DFT results

Calculations on KScC₂O₆ (R3̄, No. 148) with HSE06+BSE yield a binding energy of the lowest direct exciton of 1.933 eV, an energy of the lowest bright exciton of 4.656 eV, an onset of strong absorption (10 per μm) of 4.613 eV, a reflectance at 589 nm of 7.777 % and a refractive index at 589 nm of 1.773.
Calculations on LiClF (I4/mmm, No. 139) with HSE06+BSE yield a binding energy of the lowest direct exciton of 2.827 eV.
Calculations on CS2 (Pbcn) (at 1 GPa) with HSE06+BSE yield a binding energy of the lowest direct exciton of 2.000 eV.
Calculations on bcc SF6 (Im-3m) (at 2 GPa) with G0W0+BSE yield a binding energy of the lowest direct exciton of 4.449 eV, an energy of the lowest bright exciton of 10.63 eV and a refractive index at 589 nm with excitons of 1.347.
Calculations on C₄H₈N₂O₄ (C2/m, No. 12) (+1.2% [100]/[010] shear strain) with HSE06+BSE yield a binding energy of the lowest direct exciton of 2.839 eV and an energy of the lowest bright exciton of 3.510 eV.
Calculations on post-aragonite calcium carbonate with HSE06+BSE yield a binding energy of the lowest direct exciton of 1.800 eV, an energy of the lowest bright exciton of 5.703 eV and a refractive index at 589 nm with excitons of 1.820. In experiments on CaCO3 (calcite), the refractive index is 1.658 (at 589 nm, one index of a birefringent crystal).
Calculations on ordered Hf₀.₂₅Zr₀.₅Ti₀.₂₅O₂ (P4̄2m, No. 111) (+0.5% (100) biaxial strain) with G0W0+BSE yield a binding energy of the lowest direct exciton of 0.624 eV, an energy of the lowest bright exciton of 4.791 eV and a refractive index at 589 nm with excitons of 2.313.
Calculations on Rb₂ScCl₅ (P4/mmm, No. 123) with HSE06+BSE yield a binding energy of the lowest direct exciton of 1.754 eV, an energy of the lowest bright exciton of 3.478 eV and a refractive index at 589 nm with excitons of 1.797.
Calculations on Cs2RbInF4 (P2/m) with HSE06+BSE yield a binding energy of the lowest direct exciton of 1.225 eV, an energy of the lowest bright exciton of 3.252 eV and a refractive index at 589 nm with excitons of 1.913.
With HSE06+BSE, we obtain for C₃H₅N₃O₈ (Cmc2₁, No. 36) (under 8 GPa) a binding energy of the lowest direct exciton of 3.795 eV and an energy of the lowest bright exciton of 4.414 eV.
Calculations on AgAlCl3Br (P1) with G0W0+BSE yield a binding energy of the lowest direct exciton of 1.554 eV, an energy of the lowest bright exciton of 5.059 eV and a refractive index at 589 nm with excitons of 1.706.
Calculations on Hf₂TiSiO₈ (I4̄m2, No. 119) with HSE06+BSE yield a binding energy of the lowest direct exciton of 0.592 eV, an energy of the lowest bright exciton of 4.880 eV and a refractive index at 589 nm with excitons of 2.101.
Calculations on scheelite-type calcium molybdenum oxide (I4₁/a, No. 88) with HSE06+BSE yield a binding energy of the lowest direct exciton of 1.442 eV, an energy of the lowest bright exciton of 3.944 eV and a refractive index at 589 nm with excitons of 2.079. When it is measured, the refractive index is 1.974 (powellite, tetragonal, at 589 nm).
Calculations on Ge2CN4 (Aea2) with HSE06+BSE yield a binding energy of the lowest direct exciton of 0.991 eV, an energy of the lowest bright exciton of 4.678 eV and a refractive index at 589 nm with excitons of 1.982.
With HSE06+BSE, we obtain for a 2D form of HfSHBr (R3m, No. 160) (1-layer slab) a binding energy of the lowest direct exciton of 0.928 eV and an energy of the lowest bright exciton of 2.414 eV.
Calculations on silver tetracyanoborate (AgBC₄N₄) (P4̄3m, No. 215) (+1.6% (001) biaxial strain) with HSE06+BSE yield a binding energy of the lowest direct exciton of 1.855 eV, an energy of the lowest bright exciton of 4.374 eV, an onset of strong absorption (10 per μm) of 4.231 eV, a reflectance at 589 nm of 6.078 % and a refractive index at 589 nm of 1.654.